First-principles data

When silver vanadium selenide (Ag3VSe4) (#31) is calculated with r²SCAN+rVV10, the 4d orbital population per Ag atom (occupied states) is 9.8, the Ag 4d-band center vs. VBM (occupied states) is -3.84 eV, the 3d orbital population per V atom (occupied states) is 3.7, the V 3d-band center vs. VBM (occupied states) is -2.56 eV, the 4p orbital population per Se atom (occupied states) is 4.7 and the Se 4p-band center vs. VBM (occupied states) is -3.13 eV. We ran r²SCAN+rVV10 on C10H5F4MnO2 (#2) and found that its 2p orbital population per O atom (occupied states) is 4.4, its O 2p-band center vs. VBM (occupied states) is -6.16 eV, its 2p orbital population per F atom (occupied states) is 5.2 and its F 2p-band center vs. VBM (occupied states) is -6.48 eV. We ran r2SCAN meta-GGA on ZnV2Te2O10 (#2) and found that its 5p orbital population per Te atom (occupied states) is 1.8, its Te 5p-band center vs. VBM (occupied states) is -4.47 eV, its 2p orbital population per O atom (occupied states) is 4.9 and its O 2p-band center vs. VBM (occupied states) is -2.91 eV. We ran r2SCAN meta-GGA on nickel platinum germanide (Ni2PtGe4) (#166) and found that its 3d orbital population per Ni atom (occupied states) is 8.9, its Ni 3d-band center vs. EF (occupied states) is -2.55 eV, its 5d orbital population per Pt atom (occupied states) is 8.9, its Pt 5d-band center vs. EF (occupied states) is -4.05 eV, its 4s orbital population per Ge atom (occupied states) is 1.5 and its Ge 4s-band center vs. EF (occupied states) is -8.99 eV. When rubidium vanadium phosphide (Rb6VP4) (#186) is calculated with r²SCAN+rVV10, the 4p orbital population per Rb atom (occupied states) is 6.0, the Rb 4p-band center vs. EF (occupied states) is -11.95 eV, the 3d orbital population per V atom (occupied states) is 3.8, the V 3d-band center vs. EF (occupied states) is -1.64 eV, the 3p orbital population per P atom (occupied states) is 4.3 and the P 3p-band center vs. EF (occupied states) is -1.30 eV. We ran r2SCAN meta-GGA on intermetallic TiNi12Ga3 (#123) and found that its 4p orbital population per Ga atom (occupied states) is 2.5 and its Ga 4p-band center vs. EF (occupied states) is -4.37 eV. We ran r2SCAN meta-GGA on ReCoB (Pnma) and found that its 5d orbital population per Re atom (occupied states) is 5.8, its Re 5d-band center vs. EF (occupied states) is -4.27 eV, its 3d orbital population per Co atom (occupied states) is 7.8, its Co 3d-band center vs. EF (occupied states) is -2.67 eV, its 2p orbital population per B atom (occupied states) is 2.7 and its B 2p-band center vs. EF (occupied states) is -5.34 eV. We ran r2SCAN meta-GGA on lanthanum cobalt copper germanide (LaCoCuGe2) (#119) and found that its 5d orbital population per La atom (occupied states) is 2.3, its La 5d-band center vs. EF (occupied states) is -2.67 eV, its 4f orbital population per La atom (occupied states) is 0.2, its La 4f-band center vs. EF (occupied states) is -1.93 eV, its 3d orbital population per Co atom (occupied states) is 7.7 and its Co 3d-band center vs. EF (occupied states) is -2.49 eV.